Calculated properties

Formula  Space group  Theory  Remark  Result
Ba2 Cu1 O7 Si2  P-421m, no. 113  r2SCAN  -  lattice vibrational entropy at 50 K 25 J/(mol K); lattice vibrational entropy at 100 K 80 J/(mol K); lattice vibrational entropy at 200 K 179 J/(mol K); lattice vibrational entropy at 298 K 258 J/(mol K); lattice vibrational entropy at 600 K 430 J/(mol K); lattice vibrational entropy at 1000 K 572 J/(mol K)
Ni2 Pt1 Si2  P4/mbm, no. 127  PBEsol+DMFT  -  electronic heat capacity coefficient 2.155 mJ/(mol K²)
Ag1 Au2 In1 Ni1  P3m1, no. 156  PBEsol+DMFT  -  electronic heat capacity coefficient 7.595 mJ/(mol K²)
SrIn2Bi  P4/mmm  r²SCAN+rVV10  -  distance to the convex hull 63 meV/atom; cohesive energy per atom 2.94 eV/atom; density of states at the Fermi energy 0.42 per eV per atom; bare Sommerfeld coefficient 3.92 mJ/(mol K²); crystal density 7.42 g cm⁻³; DFT+SOC formation energy -0.490 eV/atom
Ba1 Mg1 Si2 Zn2  P-3m1, no. 164  r2SCAN  -  distance to the convex hull 52 meV/atom; cohesive energy per atom 2.96 eV/atom; density of states at the Fermi energy 0.17 per eV per atom; bare Sommerfeld coefficient 2.34 mJ/(mol K²); crystal density 4.53 g cm⁻³
CrCo2  Cmcm  r2SCAN  -  distance to the convex hull 212 meV/atom; cohesive energy per atom 4.10 eV/atom; density of states at the Fermi energy 0.83 per eV per atom; bare Sommerfeld coefficient 5.85 mJ/(mol K²); crystal density 8.14 g cm⁻³
Au1 La4 Ni3  Pmm2, no. 25  r2SCAN  -  distance to the convex hull 22 meV/atom; cohesive energy per atom 4.54 eV/atom; density of states at the Fermi energy 0.80 per eV per atom; bare Sommerfeld coefficient 15.12 mJ/(mol K²); crystal density 8.02 g cm⁻³; DFT+SOC formation energy -0.414 eV/atom
Dy4 F1 Na5 O16 Si4  I-4, no. 82  r2SCAN  -  lattice vibrational entropy at 50 K 39 J/(mol K); lattice vibrational entropy at 100 K 156 J/(mol K); lattice vibrational entropy at 200 K 402 J/(mol K); lattice vibrational entropy at 298 K 603 J/(mol K); lattice vibrational entropy at 600 K 1041 J/(mol K); lattice vibrational entropy at 1000 K 1398 J/(mol K)
Al1 Se2 Zr6  Pnnm, no. 58  r2SCAN  -  distance to the convex hull 0.0 meV/atom; cohesive energy per atom 5.61 eV/atom; density of states at the Fermi energy 0.63 per eV per atom; bare Sommerfeld coefficient 13.32 mJ/(mol K²); crystal density 6.49 g cm⁻³
Gd2CoSiI2  P3m1  r²SCAN+rVV10  -  distance to the convex hull 0.0 meV/atom; cohesive energy per atom 4.68 eV/atom; density of states at the Fermi energy 0.29 per eV per atom; bare Sommerfeld coefficient 4.20 mJ/(mol K²); crystal density 6.69 g cm⁻³; DFT+SOC formation energy -1.122 eV/atom
amorphous Sn64Ga36 oxide  -  r²SCAN+rVV10  a learned potential made the glass  vibrational contribution to the entropy at room temperature 2.32 k_B per atom; zero-point vibrational energy (ZPVE) 69.9 meV/atom
Ag1 Ga2 Li2  R-3m, no. 166  r²SCAN, harmonic  -  high-to-low edge ratio of the lowest-lying vibrational band gap at the r2SCAN level (1 if no gap opens) 1.61; vibrational zero-point energy at the r²SCAN level 36.4 meV/atom; DFT (r2SCAN) vibrational entropy at T = 298 K 164.0 J/(mol K)